Simulation summary

compound & space group & theory & remark & bulk elastic modulus [GPa] \\
\hline
ordered Mg0.2Cd0.8S0.4Te0.6 & R3m, rhombohedral & PET-OMAD-S+D3(BJ) (machine-learned potential) & - & 49 \\
GdWN3 & P21/m & DFT-r2SCAN & - & 134 \\
TaO2 & Pbca, orthorhombic & DFT-r2SCAN & - & 218 \\
CaNiAlSi2 & I-4m2 & DFT-r2SCAN & - & 102 \\
LiMnFeF6 & P321, trigonal & r2SCAN+U & - & 70 \\
Th8PaNi18Ir27 & P6/mmm, hexagonal & DFT-r2SCAN & - & 242 \\
CrCu3 & Pm-3m, cubic & PET-OMat-S (machine-learned potential) & not the ground state & 107 \\
Y4Ti3GeO14 & R-3m & DFT-r2SCAN & - & 207 \\
Na2Fe(SO4)2·2H2O & P21/c, monoclinic & r2SCAN+U & - & 46 \\
Ca3AgO4 & Pm-3m, cubic & DFT-r2SCAN & - & 122 \\
Ca5AuZn2 & I4/mcm, tetragonal & DFT-r2SCAN & - & 34 \\
Ca2ZrVO6 & C2/m & r2SCAN+U & - & 177 \\
La4Ti3O12 & P-1, triclinic & DFT-r2SCAN & - & 130 \\
GaSb2 & R-3m, rhombohedral & r2SCAN+rVV10 & - & 37 \\
CrV2O6 & P-1, triclinic & r2SCAN+U & - & 82 \\
NbMo15 & Pm-3m, cubic & DFT-HSE06 & - & 284 \\
ordered In0.75Ga0.25Sb0.5As0.5 & P3m1, trigonal & PET-MAD-S 1.6 (machine-learned potential) & - & 49 \\
Si6As8Se3 & P31m, trigonal & r2SCAN+D4 & - & 27 \\
VCl5 & P-1, triclinic & r2SCAN+rVV10 & - & 15 \\
Co8Ni & I4/mmm, tetragonal & DFT-r2SCAN & - & 205 \\
NaFe3V3O12 & P1, triclinic & r2SCAN+U & - & 91 \\
MnAu2Zn3 & Cmmm & DFT-r2SCAN & - & 120 \\
TiVN2 & P4/mmm, tetragonal & DFT-r2SCAN & - & 283 \\
Y2PdAl & P4/mmm, tetragonal & DFT-r2SCAN & - & 77 \\